Calculated properties

Within r²SCAN, ScZn$_{12}$ in I4/mmm is found to have a phonon energy at which the cumulative resistivity at 77 K reaches 50% of its total of 9.8 meV.
Within r2SCAN+rVV10, the (0001) surface of ScHCl in R-3m (ending in Cl over Sc) is found to have an E$_{vac}$ − E$_{F}$ of 3.77 eV.
Within r²SCAN, La$_{2}$Co$_{3}$Si in R-3m is found to have a formation energy per atom of -0.12 eV per atom.
Within r²SCAN, BaCu3 in Pmmn (remark: metallic, and in good metals electrons carry most of the heat) is found to have a B/G ratio of 3.27, a P-wave velocity V$_{P}$ of 3.33 km/s, a transverse sound velocity of 1.55 km/s, an average sound speed v$_{avg}$ of 1.75 km/s, a Debye temperature (Θ$_{D}$) of 188 K and a κ$_{L}$,min of 0.47 W/m-K.
CaMg$_{2}$Sb$_{2}$ in P-3m1 (under 4 GPa pressure) was studied in GGA-PBEsol, where its calculated band gap E$_{g}$ equals 0.52 eV.
LaMn2 in Fd-3m was studied in LDA (remark: not the ground state), where its cell volume per atom equals 15.8 Å³/atom.
Within r2SCAN+U, CuU$_{3}$O$_{10}$ in P-1 is found to have a largest local spin moment inside an integration sphere of 0.72 μB.
Within PBEsol+D3, GaBSi$_{4}$P$_{2}$ in I-4 is found to have a maximum zone-centre phonon frequency ω$_{max}$ of the modelled cell of 681.7 1/cm.